P3221 SiO2(01-11) on Fm-3m PbS(110) / r2SCAN+rVV10 / shortest distance across: 2.11 Å
LaPt2(111)/IrF3(01-12) stack / r2SCAN+rVV10 / shortest distance across: 2.50 Å / interface dipole: -5.16 eV
LaSe(100)/NbAs(001) stack, fit 3 / r2SCAN+rVV10 / shortest distance across: 2.51 Å
Nb(110)/La2O2S(0001) stack, fit 2 / r2SCAN+rVV10 / shortest distance across: 2.05 Å / interface dipole: 2.49 eV
NbP(001)/Nb(100) stack / r2SCAN+rVV10 / shortest distance across: 2.70 Å
NbSb2(20-1)/BeSiN2(100) stack / r2SCAN+rVV10 / shortest distance across: 2.19 Å / interface dipole: 0.33 eV
Au(111)/ferroelectric orthorhombic HfO2(210) stack / r2SCAN+rVV10 / shortest distance across: 2.23 Å / interface dipole: 0.364 eV
I41md NbP(001) on Fd-3m LaNi2(100) / r2SCAN+rVV10 / shortest distance across: 2.45 Å / contact potential: 0.920 eV
SrSnO3(001)/CdTe(110) stack / r2SCAN+rVV10 / shortest distance across: 2.19 Å
monoclinic MoO2(010)/InSb(100) stack / r2SCAN+rVV10 / shortest distance across: 2.13 Å / interface dipole: 1.72 eV
TaN(10-11) [P-6m2]/Bi2Te3(0001) stack / r2SCAN+rVV10 / shortest distance across: 2.82 Å
Cu3TaSe4(100)/Cs2TeBr6(100) stack / r2SCAN+rVV10 / shortest distance across: 2.32 Å
Ti2AlN(0001)/Er2O2Se(0001) stack / r2SCAN+rVV10 / shortest distance across: 2.04 Å / interface dipole: 2.53 eV
hexagonal C(0001)/CsPbF3(110) stack / r2SCAN+rVV10 / shortest distance across: 3.00 Å / interface dipole: -0.22 eV
BiAlO3(11-20)/CuAlS2(110) stack / r2SCAN+rVV10 / shortest distance across: 1.74 Å
TaB2(0001)/AlN(0001)A stack / r2SCAN+rVV10 / shortest distance across: 2.07 Å / interface dipole: -0.00778 eV
RuS2(100)/Si3Ge(110) [diamond structure (100)] stack / r2SCAN+rVV10 / shortest distance across: 2.17 Å / interface dipole: 0.23 eV
I4/mmm TiAl3(001) on R-3m Bi2Te3(0001) / r2SCAN+rVV10 / shortest distance across: 2.70 Å
I4/mmm In(110) on I41/amd LuVO4(110) / r2SCAN+rVV10 / shortest distance across: 2.38 Å / interface dipole: -0.74 eV
I4/mcm CuAl2(110) on Pnma SrSnO3(010) / r2SCAN+rVV10 / shortest distance across: 1.72 Å / interface dipole: 1.01 eV
PtAl(110)/Ca3PN(110) stack / r2SCAN+rVV10 / shortest distance across: 1.90 Å / interface dipole: 3.07 eV
TaTe4(100)/SrZnO2(101) stack / r2SCAN+rVV10 / shortest distance across: 2.79 Å / interface dipole: 0.564 eV
Rh2S3(100)/Si(100) stack / r2SCAN+rVV10 / shortest distance across: 2.17 Å / interface dipole: 0.267 eV
Au(111)/PbI2(0001) [4H polytype] stack / r2SCAN+rVV10 / shortest distance across: 3.13 Å / interface dipole: 0.849 eV
P63/mmc Ti3Al(0001) on P-3m1 ZrSe2(0001) / r2SCAN+rVV10 / shortest distance across: 2.47 Å / interface dipole: -0.90 eV
RhTe(10-10)/InN(11-20) stack / r2SCAN+rVV10 / shortest distance across: 2.05 Å / interface dipole: 0.151 eV
Fd-3m LuIr2(100) on C2221 Y3TaO7(010) / r2SCAN+rVV10 / shortest distance across: 2.13 Å / interface dipole: 1.03 eV
TaO2(100)/MoSe2(0001) stack / r2SCAN+rVV10 / shortest distance across: 3.14 Å / interface dipole: -0.01 eV
Pm-3m NdZn(111) on P-3m1 CaMg2As2(0001) / r2SCAN+rVV10 / shortest distance across: 2.62 Å / interface dipole: -0.337 eV
PdCoO2(0001)/BeO(11-20) stack / r2SCAN+rVV10 / shortest distance across: 2.11 Å / interface dipole: 0.44 eV
I4/mcm CoSn2(101) on P-31m CaSb2O6(10-12) / r2SCAN+rVV10 / shortest distance across: 2.07 Å / interface dipole: -0.322 eV
Pm-3n V3Sn(110) on Fd-3m C(110), fit 2 / r2SCAN+rVV10 / shortest distance across: 1.97 Å